Calculated properties

copper cobalt telluride (CuCo5Te8) (No. 216) by r2SCAN -> bulk modulus B_0 73 GPa
Pt3In intermetallic (No. 194) by r2SCAN -> density of states within about 0.2 eV of the Fermi energy 0.820 states/eV per atom, relative energy vs. the Pm-3m polymorph 51.44 meV/atom